We ran DFT-LDA on TaHfWMo [F-43m] and found that its unit cell volume (Z = 4) is 264.0 Å³.

We ran DFT (r2SCAN) on BiCa₃La₆P₂S₆ [#148] and found that its conventional cell volume (hexagonal axes, 54 atoms) is 1435 Å³.

We ran r2SCAN+rVV10 on MgSe₅Si₂ [#12] and found that its cell volume V is 819.8 Å³ and its number of formula units Z is 4.

When AsGa₆P₂Sb₃ [#25] is calculated with PET-OMAD-S (machine-learned potential), the unit cell volume (Z = 1) is 293.9 Å³ and the volume per atom is 24.49 Å³.

When ZrP [P63/mmc] is calculated with DFT (r2SCAN), the cell volume (Z = 2) is 76.76 Å³ and the volume per atom is 19.19 Å³.

When LaRhSr [#164] is calculated with DFT (PBE), the volume of the conventional unit cell is 231.4 Å³ and the number of formula units Z is 2.

When A15 SbV₃ is calculated with r2SCAN+SOC, the unit-cell volume (8 atoms) is 118.0 Å³ and the volume per atom is 14.75 Å³.

We ran SevenNet-0 (machine-learned potential) on Au₅Sc [#216] and found that its unit cell volume is 462.6 Å³, its number of atoms in the cell is 24 and its volume per atom is 19.28 Å³.